First-principles data

Task: estimate the DFT (r2SCAN) result for Mn4FeCo10Si5 (R-3m).
Answer: calculated band gap of the insulating spin channel 1.11 eV

Task: estimate the r²SCAN+U result for Sr4CoIr3O12 (P-1).
Answer: calculated band gap of the insulating spin channel 1.18 eV

Task: estimate the DFT (r2SCAN) result for Sr3CaIr2O9 (P21/c).
Answer: calculated band gap of the insulating spin channel 2.73 eV

Task: estimate the r²SCAN+U result for Sr7LaFe8O24 (#221).
Answer: calculated band gap of the insulating spin channel 1.24 eV

Task: estimate the DFT (r2SCAN) result for K2LiMnP2 (Ibam).
Answer: calculated band gap of the insulating spin channel 1.51 eV

Q: What does r²SCAN+rVV10 give for K3MnPu2Se6 (C2/m)?
A: The calculated band gap of the insulating spin channel is 2.75 eV.

Task: estimate the r²SCAN+rVV10 result for RbHg2F8 (#12).
Answer: calculated band gap of the insulating spin channel 1.75 eV